Computed values

formula	symmetry	system	method	remark	result
IrF3	R-3c	interstitial F	r2SCAN with HSE06 band edges	-	reorganisation energy λ for hole capture by a centre of charge -1 0.60 eV; mean phonon energy Eph for capture of a hole by the -1 charge state 16 meV; photoluminescence linewidth at room temperature for recombination of a valence-band hole with the defect in charge state -1 0.42 eV
Ti3W(PO4)6	#146	Ti vacancy (VTi), 3a position with (x, y, z) = (0, 0, 0.22)	r2SCAN with HSE06 band edges	further charges may be stable	reorganisation energy λ for hole capture by a centre of charge -2 0.58 eV; mean phonon energy Eph for capture of a hole by the -2 charge state 89 meV; lower limit of the Huang-Rhys parameter for hole capture at q = -2 6.6
ordered AlSb0.125As0.875	#216	Sb self-interstitial (Sb_{i})	HSE06	-	reorganisation energy λ for hole capture by a centre of charge 0 0.51 eV; mean phonon energy Eph for capture of a hole by the 0 charge state 20 meV; lower limit of the Huang-Rhys parameter for hole capture at q = 0 25.4; classical hole capture barrier from the configuration coordinate diagram (initial charge 0) 0.27 eV; emission peak energy for radiative hole capture in charge state 0 0.74 eV
Cu3InTiTe4	P21/m	Te vacancy, site 2e at 0.53 0.25 0.53	r2SCAN+rVV10 with HSE06 band edges	By its imaginary polar vibration the perfect crystal would distort at 0 K, and these numbers are for the undistorted form	reorganisation energy λ for electron capture by a centre of charge +2 0.16 eV; PL band width W(300 K) for electron capture by the +2 state 0.22 eV
AgAsTeO6	P-31c	Mo on As's site	r2SCAN with HSE06 band edges	-	reorganisation energy λ for hole capture by a centre of charge 0 0.47 eV; mean phonon energy Eph for capture of a hole by the 0 charge state 68 meV; photoluminescence linewidth at room temperature for recombination of a valence-band hole with the defect in charge state 0 0.45 eV